When positive charge carriers (holes) in Cd1 Te5 Zn4 in P3m1, #156 is calculated with HSE06 + SOC, the thermoelectric power (TEP) at 300 K with doping of 1e+18 per cubic centimetre is 339 μV K⁻¹, the thermoelectric power (TEP) at 300 K with doping of 1e+19 per cubic centimetre is 146 μV K⁻¹ and the thermoelectric power (TEP) at 300 K with doping of 1e+20 per cubic centimetre is 51 μV K⁻¹. We ran rVV10 on Ba6Al4(B6O13)(B6O14)(BO3)2 in P-1 and found that its formation energy from the elements is -2.89 eV/atom. We ran r2SCAN on Cr2 Ir3 Zn1 in P4/mmm, #123 and found that its bulk modulus B_0 is 233 GPa. When an AgMo gate electrode on amorphous HfO2 is calculated with r2SCAN (remark: a learned potential made the glass), the metal work function after separation from the dielectric is 4.046 eV and the unrelaxed W_ad is 0.926 J m-2. We ran r2SCAN on La3 Pd2 Sn2 in Pbcm, #57 and found that its g(E_F) is 0.47 per eV per atom. When Ag1 N1 Ti2 Zr1 in P4/mmm, #123 is calculated with r2SCAN, the reflectance dip wavelength is 550 nm and the R_min at the reflectivity dip is 49 %. When P7 Pb1 in P21/c, #14 is calculated with HSE06 + SOC, the intrinsic Seebeck coefficient at 600 K is 430 μV K⁻¹ and the intrinsic Seebeck coefficient at 900 K is 371 μV K⁻¹. When Fe7 Re1 Ti8 in Pm-3m, #221 (double counting: fixed, bands: r2scan, kelvin: 600) is calculated with r2SCAN+DMFT at 600 K with a fixed double counting, paramagnetic, the DMFT gap in the paramagnetic phase is 0.0 eV, the DMFT mass renormalization is 1.15, the Sommerfeld coefficient γ per formula unit from DMFT is 10.8 mJ/(mol K²), the maximum persistent local moment μ_loc (one Cartesian component, paramagnetic DMFT) is 0.06 Bohr magnetons and the largest equal-time local moment ⟨m_z²⟩^(1/2) from dynamical mean-field theory (DMFT) is 1.59 Bohr magnetons. We ran rigid-ion Morse (force field) on Ca1 O5 Ti2 in P-1, #2 and found that its lowest Γ-point phonon frequency excluding acoustic modes (imaginary reported as negative) is 110.5 1/cm. We ran r2SCAN on Ag1 Ga3 Sr4 in Pmm2, #25 (remark: metallic, and in good metals electrons carry most of the heat) and found that its bulk-to-shear modulus ratio is 2.28, its longitudinal sound velocity is 3.34 km s⁻¹, its transverse acoustic velocity is 1.76 km s⁻¹, its Debye velocity is 1.97 km s⁻¹, its Debye temp. is 186 K and its κ_L,min is 0.38 W/m·K. When Ca1 Se4 Sr3 in Pm-3m, #221 is calculated with PBEsol, the m_h* (harmonic average over directions) is 0.389 m_0, the arithmetic mean of the Voigt and Reuss shear moduli is 30.25 GPa, the Young's modulus (Voigt–Reuss–Hill average) is 74.68 GPa, the maximum zone-centre phonon frequency ω_max of the modelled cell is 161.0 1/cm, the E_mix (ref. SrSe and CaSe, both Fm-3m) is 18.05 meV/atom and the Poisson's ratio from the Hill-averaged bulk and shear moduli is 0.235. When Ge1 N1 O2 Sc1 in Imma, #74 is calculated with HSE06, the theoretical direct gap E_g,dir is 2.543 eV and the median energy of optical excitations is 8.545 eV. We ran r2SCAN+U on Cr3 O24 P6 V1 in P1, #1 and found that its energy above the convex hull is 61 meV/atom and its ρ_calc is 3.09 g/cc. We ran AM05 on a (11-20)-oriented C1 Hf2 N3 Ta2 surface in P-3m1, #164 (6.1 Å thin film) and found that its mean density of states in a window of roughly ±0.2 eV centred on E_F is 0.450 states/eV per atom. We ran PBEsol on Mg2MoPt3 in P4/mmm and found that its lowest Γ-point phonon frequency excluding acoustic modes (imaginary reported as negative) is 58.42 1/cm. We ran r2SCAN on Au2 Ga2 Mg1 in P63/mmc, #194 and found that its theoretical E_g^SOC is 0.00 eV.